{"formula": "MgAgInAl", "sg": "Cm, monoclinic", "xc": "MACE-MPA-0 (machine-learned potential)", "cell volume V (8 atoms) [Å³]": 173.5}
{"formula": "Cd8Zn4Se5S3Te4", "sg": "P1", "xc": "DFT (r2SCAN)", "volume of the unit cell [Å³]": 666.3, "number of atoms in the cell": 24}
{"formula": "TiWAl2", "sg": "P4/mmm, tetragonal", "xc": "DFT (PBE)", "unit cell volume [Å³]": 62.96, "number of atoms in the cell": 4}
{"formula": "Heusler Co2TiAl", "sg": "Fm-3m, cubic", "xc": "DFT (r2SCAN)", "unit cell volume [Å³]": 196.8, "number of formula units Z": 4}
{"formula": "C2H6Zn", "sg": "P21/c, monoclinic", "xc": "r2SCAN+rVV10", "volume of the unit cell (36 atoms) [Å³]": 330.1}
{"formula": "Zr2InN MAX phase", "xc": "DFT (r2SCAN)", "unit cell volume [Å³]": 139.9, "number of atoms in the cell": 8}
{"formula": "LiLaNI", "sg": "R3m", "xc": "DFT (PBEsol)", "volume of the unit cell (hexagonal axes, 12 atoms) [Å³]": 276.6}
{"formula": "Hf2WSi6", "sg": "C222, orthorhombic", "xc": "rMS-RPBEl", "unit cell volume (18 atoms) [Å³]": 270.2}
{"formula": "ZrSiC2", "sg": "P3m1, trigonal", "xc": "PET-OMat-S (machine-learned potential)", "unit cell volume [Å³]": 54.31, "number of formula units Z": 1, "volume per atom [Å³]": 13.58}
{"formula": "HfTaNbC3", "sg": "I4mm, tetragonal", "xc": "DFT (PBEsol)", "cell volume V (12 atoms) [Å³]": 136.2, "volume per atom [Å³]": 11.35}
{"formula": "Ca2ZrPbO6", "sg": "P4/mmm", "xc": "DFT (PBE)", "volume of the unit cell (Z = 1) [Å³]": 146.7, "volume per atom [Å³]": 14.67}
{"formula": "SiI4", "sg": "Pa-3, cubic", "xc": "PBE0", "conventional cell volume (40 atoms) [Å³]": 2186}
{"formula": "Bi2O2Se", "sg": "I4/mmm, tetragonal", "xc": "MS2", "unit cell volume [Å³]": 182.2, "number of formula units Z": 2}
{"formula": "Cd3Hg3Be5ZnS12", "sg": "P31m, trigonal", "xc": "PET-OMat-S+D3(BJ) (machine-learned potential)", "unit-cell volume (Z = 1) [Å³]": 473.1}
{"formula": "ErSi", "sg": "Cmcm, orthorhombic", "xc": "r2SCAN+D4", "unit-cell volume (8 atoms) [Å³]": 165.4, "volume per atom [Å³]": 20.67}
{"formula": "Sr5Bi2Te2", "sg": "Cmce, orthorhombic", "xc": "r2SCAN+rVV10", "unit cell volume [Å³]": 1318, "number of formula units Z": 4}
{"formula": "ordered Cs0.5K0.5Au", "sg": "Pmmn, orthorhombic", "xc": "r2SCAN+rVV10", "unit cell volume [Å³]": 276.4, "number of atoms in the cell": 8}
{"formula": "RbNa2Nb3O9", "sg": "Cm, monoclinic", "xc": "r2SCAN+rVV10", "cell volume V [Å³]": 381.6, "number of formula units Z": 2, "volume per atom [Å³]": 12.72}
{"formula": "RuS2", "sg": "P63/mmc, hexagonal", "xc": "DFT-LDA", "unit cell volume [Å³]": 99.26, "number of atoms in the cell": 6}
{"formula": "Ca2LaSiP", "sg": "P4mm, tetragonal", "xc": "PBEsol+D3(BJ)", "unit cell volume (Z = 1) [Å³]": 149.9}
{"formula": "LiNa5S6", "sg": "Amm2, orthorhombic", "xc": "PET-MAD-S 1.6 (machine-learned potential)", "volume of the conventional unit cell [Å³]": 513.4, "number of atoms in the cell": 24}
{"formula": "LaNbS4", "sg": "I41/a, tetragonal", "xc": "PET-OMAD-S (machine-learned potential)", "cell volume [Å³]": 580.7, "number of atoms in the cell": 24}
{"formula": "CuGeNS", "sg": "P63mc, hexagonal", "xc": "SevenNet-0 (machine-learned potential)", "unit-cell volume (Z = 2) [Å³]": 156.3, "volume per atom [Å³]": 19.53}
{"formula": "Tb2FeC4", "sg": "Ibam", "xc": "DFT (r2SCAN)", "unit cell volume [Å³]": 363.7, "number of formula units Z": 4}
{"formula": "BaCaIn2Al2Te8", "sg": "P422, tetragonal", "xc": "rSCAN", "unit cell volume (14 atoms) [Å³]": 504.3, "volume per atom [Å³]": 36.02}
{"formula": "delafossite AgInO2", "xc": "SevenNet-l3i5+D3(BJ) (machine-learned potential)", "unit-cell volume (hexagonal axes, Z = 3) [Å³]": 181.0}
{"formula": "BaCa3Sn2Sb4", "sg": "C2, monoclinic", "xc": "DFT (r2SCAN)", "volume of the unit cell [Å³]": 627.5, "number of atoms in the cell": 20}
{"formula": "hcp Zn", "xc": "DFT (PBEsol)", "cell volume (2 atoms) [Å³]": 28.01}
{"formula": "AlB2", "sg": "P6/mmm, hexagonal", "xc": "PET-OMAD-S (machine-learned potential)", "cell volume [Å³]": 25.37, "number of formula units Z": 1}
{"formula": "Ti4TaCrSi4", "sg": "P3m1", "xc": "hybrid DFT (HSE06)", "remark": "doubtful", "cell volume V (Z = 1) [Å³]": 177.3}
{"formula": "SrTiP2O8", "sg": "P-3m1, trigonal", "xc": "MACE-MPA-0+D3(BJ) (machine-learned potential)", "cell volume V (Z = 1) [Å³]": 158.3}
{"formula": "SrTe2", "sg": "I4/mcm, tetragonal", "xc": "rev-vdW-DF2", "conventional cell volume (12 atoms) [Å³]": 411.5}